Calculations on As on the P site in BaSi$_2$P$_2$ [P4$_2$mc] (defect formation energy minimized over growth conditions) with r²SCAN with HSE06 band edges yield a defect formation energy of the 0 charge state for E$_F$ at the valence band edge of 0.10 eV. With r²SCAN with HSE06 band edges, we obtain for N on O's site in Ca11Al14O32 [C2] (site 4c at 0.15 0.55 0.44, in the growth that favours it most) a defect formation energy of the +1 charge state for E$_F$ at the valence band edge of 1.75 eV, a defect formation energy of the 0 charge state for E$_F$ at the valence band edge of 2.52 eV and a defect formation energy of the -1 charge state for E$_F$ at the valence band edge of 4.97 eV. Calculations on interstitial H in BaCa$_5$Te$_6$ [C2/m] (defect formation energy minimized over growth conditions) with r²SCAN+rVV10 with HSE06 band edges yield a defect formation energy of the +1 charge state for E$_F$ at the valence band edge of 1.00 eV and a defect formation energy of the -1 charge state for E$_F$ at the valence band edge of 3.12 eV. Calculations on a Rb vacancy in Rb$_2$AgAs$_3$Se$_6$ [P2$_1$/c] (Wyckoff 4e, fractional coordinates (0.08, 0.11, 0.23), defect formation energy minimized over allowed chemical potentials) with r²SCAN+rVV10 with HSE06 band edges yield a defect formation energy of the 0 charge state for E$_F$ at the valence band edge of 1.28 eV and a defect formation energy of the -1 charge state for E$_F$ at the valence band edge of 1.45 eV. Calculations on Cl on the O site in orthorhombic Sb$_2$O$_3$ [Pccn] (Wyckoff 8e, fractional coordinates (0.15, 0.06, 0.86), defect formation energy minimized over allowed chemical potentials) with r²SCAN with HSE06 band edges yield a defect formation energy of the +1 charge state for E$_F$ at the valence band edge of -0.47 eV and a defect formation energy of the -1 charge state for E$_F$ at the valence band edge of 4.42 eV. With r²SCAN with HSE06 band edges, we obtain for Si on the Ga site in Ga$_2$AlN$_3$ [Imm2] (defect formation energy minimized over growth conditions) a defect formation energy of the +1 charge state for E$_F$ at the valence band edge of -2.41 eV and a defect formation energy of the 0 charge state for E$_F$ at the valence band edge of 1.32 eV. Calculations on antisite Ga on the N sublattice in La$_2$GaN$_3$ [C2/c] (Wyckoff position 4e at (0, 0.99, 0.25), chemical potentials fixed by the host's decomposition products) with r²SCAN with HSE06 band edges (remark: further charges may be stable) yield a defect formation energy of the -2 charge state for E$_F$ at the valence band edge of 8.60 eV. Calculations on interstitial Ge in alpha-Ge$_3$N$_4$ (equilibrated with the crystal's decomposition phases) with r²SCAN with HSE06 band edges yield a defect formation energy of the +2 charge state for E$_F$ at the valence band edge of -1.62 eV, a defect formation energy of the 0 charge state for E$_F$ at the valence band edge of 4.25 eV and a defect formation energy of the -1 charge state for E$_F$ at the valence band edge of 7.90 eV. Calculations on a Se vacancy in ZnIn$_2$Se$_2$S$_2$ [P1] (Wyckoff site 1a, (x, y, z) = (0.92, 0.86, 0.27), atomic chemical potentials minimizing the defect formation energy) with r²SCAN+rVV10 with HSE06 band edges yield a defect formation energy of the +2 charge state for E$_F$ at the valence band edge of 0.40 eV, a defect formation energy of the +1 charge state for E$_F$ at the valence band edge of 1.31 eV, a defect formation energy of the 0 charge state for E$_F$ at the valence band edge of 1.52 eV, a defect formation energy of the -1 charge state for E$_F$ at the valence band edge of 3.81 eV and a defect formation energy of the -2 charge state for E$_F$ at the valence band edge of 6.08 eV. With r²SCAN with HSE06 band edges, we obtain for Li on Mg's site in MgCdO2 [R3m] (in the growth that favours it most) (remark: further charges may be stable) a defect formation energy of the +1 charge state for E$_F$ at the valence band edge of 1.55 eV, a defect formation energy of the 0 charge state for E$_F$ at the valence band edge of 1.31 eV and a defect formation energy of the -1 charge state for E$_F$ at the valence band edge of 2.09 eV. With r²SCAN with HSE06 band edges, we obtain for P on the S site in KNbS$_2$ [P6$_3$/mmc] (defect formation energy minimized over growth conditions) a defect formation energy of the 0 charge state for E$_F$ at the valence band edge of 1.86 eV and a defect formation energy of the -1 charge state for E$_F$ at the valence band edge of 1.92 eV. Calculations on interstitial Al in chalcopyrite GaAlN$_2$ (defect formation energy minimized over growth conditions) with r²SCAN with HSE06 band edges (remark: further charges may be stable) yield a defect formation energy of the +3 charge state for E$_F$ at the valence band edge of -0.85 eV.